Calculated properties

Compound, Space group, Functional, Result
WV, P4/nmm, r2SCAN, orbital-resolved DOS at EF for V 3d (eV⁻¹ per V atom) 1.04; orbital-resolved DOS at EF for W 5d (eV⁻¹ per W atom) 0.51
Al3Ni12Fe, P4/mmm, r2SCAN, orbital-resolved DOS at EF for Fe 3d (eV⁻¹ per Fe atom) 0.23; orbital-resolved DOS at EF for Ni 3d (eV⁻¹ per Ni atom) 0.51; orbital-resolved DOS at EF for Al 3p (eV⁻¹ per Al atom) 0.14
Sn2Mn2Sc2C, C2/m, r2SCAN, orbital-resolved DOS at EF for Sc 3d (eV⁻¹ per Sc atom) 0.43; orbital-resolved DOS at EF for Mn 3d (eV⁻¹ per Mn atom) 0.42; orbital-resolved DOS at EF for Sn 5s (eV⁻¹ per Sn atom) 0.037; orbital-resolved DOS at EF for Sn 5p (eV⁻¹ per Sn atom) 0.27; orbital-resolved DOS at EF for C 2p (eV⁻¹ per C atom) 0.095
FeZr4, I4/m, r2SCAN, orbital-resolved DOS at EF for Zr 4d (eV⁻¹ per Zr atom) 1.07; orbital-resolved DOS at EF for Fe 3d (eV⁻¹ per Fe atom) 0.65
Pd5YCaP2, P4/mmm, r2SCAN, orbital-resolved DOS at EF for Ca 3d (eV⁻¹ per Ca atom) 0.077; orbital-resolved DOS at EF for Y 4d (eV⁻¹ per Y atom) 0.27; orbital-resolved DOS at EF for Pd 4d (eV⁻¹ per Pd atom) 0.13; orbital-resolved DOS at EF for P 3p (eV⁻¹ per P atom) 0.18
SnAg2Ca2, C2/c, r2SCAN, orbital-resolved DOS at EF for Ca 3d (eV⁻¹ per Ca atom) 0.25; orbital-resolved DOS at EF for Ag 4d (eV⁻¹ per Ag atom) 0.018; orbital-resolved DOS at EF for Sn 5s (eV⁻¹ per Sn atom) 0.030; orbital-resolved DOS at EF for Sn 5p (eV⁻¹ per Sn atom) 0.16
ZnPd3Sr2, P63/mmc, r2SCAN, orbital-resolved DOS at EF for Sr 4d (eV⁻¹ per Sr atom) 0.51; orbital-resolved DOS at EF for Pd 4d (eV⁻¹ per Pd atom) 0.13; orbital-resolved DOS at EF for Zn 3d (eV⁻¹ per Zn atom) 0.006
PdIr3Y2Si4, P-4m2, r2SCAN, orbital-resolved DOS at EF for Y 4d (eV⁻¹ per Y atom) 0.56; orbital-resolved DOS at EF for Ir 5d (eV⁻¹ per Ir atom) 0.40; orbital-resolved DOS at EF for Pd 4d (eV⁻¹ per Pd atom) 0.30; orbital-resolved DOS at EF for Si 3p (eV⁻¹ per Si atom) 0.28
Pt5Y2B, Cm, r2SCAN, orbital-resolved DOS at EF for Y 4d (eV⁻¹ per Y atom) 0.21; orbital-resolved DOS at EF for Pt 5d (eV⁻¹ per Pt atom) 0.12; orbital-resolved DOS at EF for B 2p (eV⁻¹ per B atom) 0.18
YbC6, P63/mmc, r2SCAN, orbital-resolved DOS at EF for Yb 5d (eV⁻¹ per Yb atom) 0.40; orbital-resolved DOS at EF for Yb 4f (eV⁻¹ per Yb atom) 0.41; orbital-resolved DOS at EF for C 2p (eV⁻¹ per C atom) 0.12
Bi4In2LaBa2, C2/m, r2SCAN+rVV10, orbital-resolved DOS at EF for Bi 6p (eV⁻¹ per Bi atom) 0.23
Au7Sr3Ge4, Imm2, r2SCAN, orbital-resolved DOS at EF for Sr 4d (eV⁻¹ per Sr atom) 0.27; orbital-resolved DOS at EF for Au 5d (eV⁻¹ per Au atom) 0.085; orbital-resolved DOS at EF for Ge 4s (eV⁻¹ per Ge atom) 0.051; orbital-resolved DOS at EF for Ge 4p (eV⁻¹ per Ge atom) 0.37
Co3YGeB, P6/mmm, r2SCAN, orbital-resolved DOS at EF for Y 4d (eV⁻¹ per Y atom) 0.26; orbital-resolved DOS at EF for Co 3d (eV⁻¹ per Co atom) 0.44; orbital-resolved DOS at EF for Ge 4s (eV⁻¹ per Ge atom) 0.015; orbital-resolved DOS at EF for Ge 4p (eV⁻¹ per Ge atom) 0.13; orbital-resolved DOS at EF for B 2p (eV⁻¹ per B atom) 0.055
Ta5S8, C2/m, r2SCAN+rVV10, orbital-resolved DOS at EF for Ta 5d (eV⁻¹ per Ta atom) 0.35; orbital-resolved DOS at EF for S 3p (eV⁻¹ per S atom) 0.073
CoRh4ZnGa2, P4/mmm, r2SCAN, orbital-resolved DOS at EF for Co 3d (eV⁻¹ per Co atom) 0.57; orbital-resolved DOS at EF for Rh 4d (eV⁻¹ per Rh atom) 0.39; orbital-resolved DOS at EF for Zn 3d (eV⁻¹ per Zn atom) 0.010; orbital-resolved DOS at EF for Ga 4s (eV⁻¹ per Ga atom) 0.023; orbital-resolved DOS at EF for Ga 4p (eV⁻¹ per Ga atom) 0.10
HfTaCAs, P63mc, r2SCAN, orbital-resolved DOS at EF for Hf 5d (eV⁻¹ per Hf atom) 0.20; orbital-resolved DOS at EF for Ta 5d (eV⁻¹ per Ta atom) 0.32; orbital-resolved DOS at EF for C 2p (eV⁻¹ per C atom) 0.032; orbital-resolved DOS at EF for As 4s (eV⁻¹ per As atom) 0.008; orbital-resolved DOS at EF for As 4p (eV⁻¹ per As atom) 0.044
Sn2GaIn3, Cmmm, r2SCAN, orbital-resolved DOS at EF for In 5s (eV⁻¹ per In atom) 0.11; orbital-resolved DOS at EF for In 5p (eV⁻¹ per In atom) 0.29; orbital-resolved DOS at EF for Ga 4s (eV⁻¹ per Ga atom) 0.11; orbital-resolved DOS at EF for Ga 4p (eV⁻¹ per Ga atom) 0.25; orbital-resolved DOS at EF for Sn 5s (eV⁻¹ per Sn atom) 0.079; orbital-resolved DOS at EF for Sn 5p (eV⁻¹ per Sn atom) 0.44
Sc8As3PS4, R-3m, r2SCAN, orbital-resolved DOS at EF for Sc 3d (eV⁻¹ per Sc atom) 0.62; orbital-resolved DOS at EF for As 4s (eV⁻¹ per As atom) 0.003; orbital-resolved DOS at EF for As 4p (eV⁻¹ per As atom) 0.074; orbital-resolved DOS at EF for P 3p (eV⁻¹ per P atom) 0.055; orbital-resolved DOS at EF for S 3p (eV⁻¹ per S atom) 0.057
Pd2VNb, P4/mmm, r2SCAN, orbital-resolved DOS at EF for Nb 4d (eV⁻¹ per Nb atom) 1.16; orbital-resolved DOS at EF for V 3d (eV⁻¹ per V atom) 1.85; orbital-resolved DOS at EF for Pd 4d (eV⁻¹ per Pd atom) 0.37
Ga5CuNiLa, Imm2, r2SCAN, orbital-resolved DOS at EF for La 5d (eV⁻¹ per La atom) 0.60; orbital-resolved DOS at EF for La 4f (eV⁻¹ per La atom) 0.13; orbital-resolved DOS at EF for Ni 3d (eV⁻¹ per Ni atom) 0.43; orbital-resolved DOS at EF for Cu 3d (eV⁻¹ per Cu atom) 0.14; orbital-resolved DOS at EF for Ga 4s (eV⁻¹ per Ga atom) 0.071; orbital-resolved DOS at EF for Ga 4p (eV⁻¹ per Ga atom) 0.24
Ca2ScAlO, P4/mmm, r2SCAN, orbital-resolved DOS at EF for Ca 3d (eV⁻¹ per Ca atom) 0.19; orbital-resolved DOS at EF for Sc 3d (eV⁻¹ per Sc atom) 0.47; orbital-resolved DOS at EF for Al 3p (eV⁻¹ per Al atom) 0.22; orbital-resolved DOS at EF for O 2p (eV⁻¹ per O atom) 0.002
Zn3Au2Mn, Cmmm, r2SCAN, orbital-resolved DOS at EF for Mn 3d (eV⁻¹ per Mn atom) 0.45; orbital-resolved DOS at EF for Au 5d (eV⁻¹ per Au atom) 0.053; orbital-resolved DOS at EF for Zn 3d (eV⁻¹ per Zn atom) 0.005
Au2Ag2Mg, C2/m, r2SCAN, orbital-resolved DOS at EF for Ag 4d (eV⁻¹ per Ag atom) 0.038; orbital-resolved DOS at EF for Au 5d (eV⁻¹ per Au atom) 0.057
InRuMg2, Immm, r2SCAN, orbital-resolved DOS at EF for Ru 4d (eV⁻¹ per Ru atom) 0.52; orbital-resolved DOS at EF for In 5s (eV⁻¹ per In atom) 0.015; orbital-resolved DOS at EF for In 5p (eV⁻¹ per In atom) 0.22
Bi2Ti7, P-62m, r2SCAN, orbital-resolved DOS at EF for Ti 3d (eV⁻¹ per Ti atom) 0.90; orbital-resolved DOS at EF for Bi 6s (eV⁻¹ per Bi atom) 0.003; orbital-resolved DOS at EF for Bi 6p (eV⁻¹ per Bi atom) 0.073
LaFe12B6, R-3m, r2SCAN, orbital-resolved DOS at EF for La 5d (eV⁻¹ per La atom) 0.55; orbital-resolved DOS at EF for La 4f (eV⁻¹ per La atom) 0.054; orbital-resolved DOS at EF for Fe 3d (eV⁻¹ per Fe atom) 0.73; orbital-resolved DOS at EF for B 2p (eV⁻¹ per B atom) 0.23
Mn3TlS6, P-3m1, r2SCAN+rVV10, orbital-resolved DOS at EF for Tl 6s (eV⁻¹ per Tl atom) 0.050; orbital-resolved DOS at EF for Tl 6p (eV⁻¹ per Tl atom) 0.40; orbital-resolved DOS at EF for Mn 3d (eV⁻¹ per Mn atom) 0.32; orbital-resolved DOS at EF for S 3p (eV⁻¹ per S atom) 0.21
CuSi64, R-3m, r2SCAN, orbital-resolved DOS at EF for Cu 3d (eV⁻¹ per Cu atom) 0.011; orbital-resolved DOS at EF for Si 3p (eV⁻¹ per Si atom) 0.054
Zr6C4Sb, Cmcm, r2SCAN, orbital-resolved DOS at EF for Zr 4d (eV⁻¹ per Zr atom) 0.28; orbital-resolved DOS at EF for C 2p (eV⁻¹ per C atom) 0.051; orbital-resolved DOS at EF for Sb 5s (eV⁻¹ per Sb atom) 0.002; orbital-resolved DOS at EF for Sb 5p (eV⁻¹ per Sb atom) 0.13
Pd2Y2Ge, C2/c, r2SCAN, orbital-resolved DOS at EF for Y 4d (eV⁻¹ per Y atom) 0.44; orbital-resolved DOS at EF for Pd 4d (eV⁻¹ per Pd atom) 0.091; orbital-resolved DOS at EF for Ge 4s (eV⁻¹ per Ge atom) 0.014; orbital-resolved DOS at EF for Ge 4p (eV⁻¹ per Ge atom) 0.23
PbPd2Lu2, P4/mbm, r2SCAN, orbital-resolved DOS at EF for Lu 5d (eV⁻¹ per Lu atom) 0.67; orbital-resolved DOS at EF for Lu 4f (eV⁻¹ per Lu atom) 0.002; orbital-resolved DOS at EF for Pd 4d (eV⁻¹ per Pd atom) 0.14; orbital-resolved DOS at EF for Pb 6s (eV⁻¹ per Pb atom) 0.038; orbital-resolved DOS at EF for Pb 6p (eV⁻¹ per Pb atom) 0.43
PtNiCoTi, Pmmm, r2SCAN, orbital-resolved DOS at EF for Ti 3d (eV⁻¹ per Ti atom) 0.14; orbital-resolved DOS at EF for Co 3d (eV⁻¹ per Co atom) 0.54; orbital-resolved DOS at EF for Ni 3d (eV⁻¹ per Ni atom) 0.26; orbital-resolved DOS at EF for Pt 5d (eV⁻¹ per Pt atom) 0.13